Computed values

Li2Ca(CO3)2 [R-3, no. 148] by r2SCAN+rVV10 → volume of the conventional unit cell (hexagonal axes) 342.9 Å³, number of formula units Z 3, volume per atom 10.39 Å³
ZnGeSe2 [R3m] by rev-vdW-DF2 → volume of the conventional unit cell (hexagonal axes) 287.3 Å³, number of formula units Z 3